TiSnPb2O6 (Pmm2)
functional: DFT (PBEsol)
unit cell volume: 131.4 Å³
number of atoms in the cell: 10
volume per atom: 13.14 Å³

TiHf2Se6 (C2/m)
functional: rev-vdW-DF2
unit cell volume: 427.9 Å³
number of atoms in the cell: 18

Rb3CaPu2S6 (C2/m)
functional: r2SCAN+rVV10
cell volume V (Z = 2): 667.7 Å³

Pt2PdMnO6 (Cmmm)
functional: hybrid DFT (HSE06)
remark: not the ground state
unit cell volume (20 atoms): 224.4 Å³

SnZrO4 (I41/a)
functional: r2SCAN+D3(BJ)
unit cell volume: 272.6 Å³
number of atoms in the cell: 24

ordered AlSb0.25As0.75 (P-43m)
functional: PET-MAD-S 1.6 (machine-learned potential)
unit cell volume (8 atoms): 196.1 Å³

Ge2Sb2S5 (P-3m1)
functional: r2SCAN+rVV10
volume of the conventional unit cell: 205.4 Å³
number of formula units Z: 1

wurtzite GaN (P63mc)
functional: DFT (PBE)
unit cell volume (4 atoms): 47.00 Å³

ordered LaPd2As0.5P1.5 (Amm2)
functional: DFT (r2SCAN)
conventional cell volume (20 atoms): 362.8 Å³
volume per atom: 18.14 Å³

AlK3C6 (Pm-3m)
functional: DFT (r2SCAN)
volume of the conventional unit cell (10 atoms): 181.7 Å³

ZrCu2Rb2Te4 (C222)
functional: r2SCAN+rVV10
cell volume (18 atoms): 562.0 Å³
volume per atom: 31.22 Å³

Ga6Zn2Mg (C2/c)
functional: DFT (r2SCAN)
volume of the unit cell: 648.4 Å³
number of atoms in the cell: 36

Ni2LiP2 (I4/mmm)
functional: optB88-vdW
unit cell volume (10 atoms): 131.8 Å³
volume per atom: 13.18 Å³

Cu2NaRb3Cl8 (C2/m)
functional: r2SCAN+rVV10
cell volume: 782.0 Å³
number of formula units Z: 2

Zn3Hg2S4Te (Cm)
functional: DFT (PBEsol)
unit cell volume: 468.0 Å³
number of formula units Z: 2

Ta8SnZn15N24 (P1)
functional: r2SCANh
unit cell volume (Z = 1): 614.4 Å³
volume per atom: 12.80 Å³

Ni3Y (I-42d)
functional: DFT (r2SCAN)
volume of the conventional unit cell: 676.3 Å³
number of atoms in the cell: 48
volume per atom: 14.09 Å³

Au2V3 (I4/mmm)
functional: hybrid DFT (HSE06)
unit cell volume: 146.8 Å³
number of formula units Z: 2
volume per atom: 14.68 Å³

Bi2H2ClI3 (P3m1)
functional: PET-OMat-S+D3(BJ) (machine-learned potential)
unit cell volume: 205.3 Å³
number of atoms in the cell: 8
volume per atom: 25.67 Å³

AgCo3Ca2 (R-3m)
functional: hybrid DFT (HSE06)
unit cell volume (hexagonal axes): 342.6 Å³
number of formula units Z: 3

MoW2NbS8 (Pmm2)
functional: rev-vdW-DF2
volume of the conventional unit cell (12 atoms): 217.8 Å³

GaAu2Mg3Y3 (P-62m)
functional: DFT (r2SCAN)
volume of the unit cell (9 atoms): 204.1 Å³

TiAl (C2/m)
functional: DFT (r2SCAN)
cell volume: 322.4 Å³
number of atoms in the cell: 20

kuksite (Pb3Zn3TeO14P2)
functional: hybrid DFT (HSE06)
volume of the unit cell: 322.0 Å³
number of atoms in the cell: 23